When CsRbCeF6 (P-31c, trigonal) is calculated with HSE06 hybrid DFT, the theoretical least direct gap is 5.49 eV, the theoretical band gap with spin-orbit coupling is 5.27 eV and the theoretical least direct gap with spin-orbit coupling is 5.27 eV.
We ran r2SCAN meta-GGA on Ra3Y2Cu2PtO10 (C2/m, monoclinic) and found that its distance to the next valence band of its spin is 0.09 eV.